- Chevrel phase CaMo$_6$S$_8$: r²SCAN, from the optical spectrum plasma frequency ω$_p$ of the free electrons 1.58 eV
- AgPSb$_3$Sn$_5$ [R3m], wavelength: 633, thickness: 10: r²SCAN, from the optical spectrum plasma frequency ω$_p$ of the free electrons 4.58 eV
- AuLiSb [F$\bar{4}$3m]: r²SCAN, from the optical spectrum plasma frequency ω$_p$ of the free electrons 6.34 eV
- Na8PdBi7Sb2 [P4/mmm]: r²SCAN+rVV10, from the optical spectrum plasma frequency ω$_p$ of the free electrons 6.85 eV